DFT results

compound & space group & method & result \\
\hline
Mg2CdZnSe4 & Amm2 & HSE06 hybrid DFT & cell volume 418.0 Å³; number of formula units Z 2 \\
RbTa7Mo2N10 & Amm2 & r²SCAN+rVV10 & unit cell volume (Z = 8) 2046 Å³; volume per atom 12.79 Å³ \\
L21 InLaAg2 & - & r2SCAN meta-GGA & cell volume (Z = 4) 373.4 Å³ \\
Cu2HfP2 & C2/m & PET-OMat-S (machine-learned potential) & unit-cell volume (Z = 2) 154.1 Å³; volume per atom 15.41 Å³ \\
Tl2Ra2Ca2Cu3O10 & Imm2, No. 44 & r²SCAN+U & volume of the unit cell 556.7 Å³; number of atoms in the cell 38 \\
CuInCl4 & C2/m, No. 12 & PBE+D3 & unit cell volume 282.0 Å³; number of formula units Z 2 \\
KSc3O5 & P2_1/m, No. 11 & r²SCAN+rVV10 & unit-cell volume (Z = 2) 244.8 Å³ \\
Ca5La2O6 & R-3m, No. 166 & r²SCAN0 & unit cell volume (hexagonal axes) 633.4 Å³; number of atoms in the cell 39; volume per atom 16.24 Å³ \\
Mn2PdIn & F-43m, No. 216 & SevenNet-l3i5 (machine-learned potential) & volume of the conventional unit cell (Z = 4) 262.8 Å³; volume per atom 16.43 Å³ \\
B19 MoRh & Pmma, No. 51 & r2SCAN meta-GGA & unit-cell volume (Z = 2) 57.92 Å³; volume per atom 14.48 Å³ \\
ScV2Al4 & I4/mmm, No. 139 & DFT (PBEsol) & unit cell volume (14 atoms) 219.4 Å³ \\
Nb4B2SnSe & P-6m2, No. 187 & MACE-MPA-0 (machine-learned potential) & cell volume V (Z = 1) 125.8 Å³ \\